Simulation summary

* Rb8Au5Cl (I-4): r2SCAN number of electrons in occupied 4p states per Rb atom 6.0, normalized first moment of the occupied Rb 4p projected density of states about EF -13.24 eV, number of electrons in occupied 5d states per Au atom 9.9, normalized first moment of the occupied Au 5d projected density of states about EF -4.26 eV, number of electrons in occupied 3p states per Cl atom 5.8, normalized first moment of the occupied Cl 3p projected density of states about EF -5.27 eV
* Cr2GeTe6 (P-31m): r2SCAN+rVV10 number of electrons in occupied 3d states per Cr atom 4.9, normalized first moment of the occupied Cr 3d projected density of states about EF -1.99 eV, number of electrons in occupied 4s states per Ge atom 1.7, normalized first moment of the occupied Ge 4s projected density of states about EF -7.95 eV, number of electrons in occupied 4p states per Ge atom 2.4, number of electrons in occupied 5s states per Te atom 1.8
* Ba6Zn7F26 (C2/m): r2SCAN number of electrons in occupied 5p states per Ba atom 6.0, centroid of the occupied Ba 5p PDOS (E_VBM = 0) -9.65 eV, number of electrons in occupied 3d states per Zn atom 10, centroid of the occupied Zn 3d PDOS (E_VBM = 0) -3.11 eV, number of electrons in occupied 2p states per F atom 5.8, centroid of the occupied F 2p PDOS (E_VBM = 0) -2.56 eV
* Sr2Ag3ZnSn4 (P-4m2): r2SCAN number of electrons in occupied 5p states per Sn atom 3.4, normalized first moment of the occupied Sn 5p projected density of states about EF -2.48 eV
* TbAuSn (P63mc): r2SCAN number of electrons in occupied 5d states per Tb atom 2.2, normalized first moment of the occupied Tb 5d projected density of states about EF -3.15 eV, number of electrons in occupied 5d states per Au atom 9.6, normalized first moment of the occupied Au 5d projected density of states about EF -5.67 eV, number of electrons in occupied 5s states per Sn atom 1.4, normalized first moment of the occupied Sn 5s projected density of states about EF -8.33 eV
* Hf2Zr3In (Pmc21): r2SCAN number of electrons in occupied 5p states per In atom 2.4, normalized first moment of the occupied In 5p projected density of states about EF -2.54 eV
* lanthanum fluoride molybdate (C2/m): r2SCAN number of electrons in occupied 2p states per O atom 4.7, centroid of the occupied O 2p PDOS (E_VBM = 0) -1.64 eV, number of electrons in occupied 2p states per F atom 5.5, centroid of the occupied F 2p PDOS (E_VBM = 0) -1.77 eV
* LiSr3OsO6 (R-3c): r2SCAN number of electrons in occupied 5d states per Os atom 5.3, centroid of the occupied Os 5d PDOS (E_VBM = 0) -4.25 eV, number of electrons in occupied 2p states per O atom 5.2, centroid of the occupied O 2p PDOS (E_VBM = 0) -3.07 eV
* Zr8Co3Pd (C222): r2SCAN number of electrons in occupied 4d states per Zr atom 3.1, normalized first moment of the occupied Zr 4d projected density of states about EF -1.62 eV, number of electrons in occupied 3d states per Co atom 7.9, normalized first moment of the occupied Co 3d projected density of states about EF -2.03 eV, number of electrons in occupied 4d states per Pd atom 9.1, normalized first moment of the occupied Pd 4d projected density of states about EF -4.33 eV
* Sr3Ca5Mn4Fe4O24 (Cm): r2SCAN+U number of electrons in occupied 3d states per Mn atom 4.8, normalized first moment of the occupied Mn 3d projected density of states about EF -4.11 eV, number of electrons in occupied 3d states per Fe atom 5.6, normalized first moment of the occupied Fe 3d projected density of states about EF -5.90 eV, number of electrons in occupied 2p states per O atom 5.1, normalized first moment of the occupied O 2p projected density of states about EF -2.57 eV
* CaMn3V4O12 (C2/m): r2SCAN+U number of electrons in occupied 3d states per Mn atom 5.0, normalized first moment of the occupied Mn 3d projected density of states about EF -4.82 eV, number of electrons in occupied 3d states per V atom 3.1, normalized first moment of the occupied V 3d projected density of states about EF -3.52 eV, number of electrons in occupied 2p states per O atom 5.0, normalized first moment of the occupied O 2p projected density of states about EF -4.81 eV
* CaLa2GaN (P4/mmm): r2SCAN+rVV10 number of electrons in occupied 4p states per Ga atom 2.6, normalized first moment of the occupied Ga 4p projected density of states about EF -0.83 eV, number of electrons in occupied 2p states per N atom 4.2, normalized first moment of the occupied N 2p projected density of states about EF -2.85 eV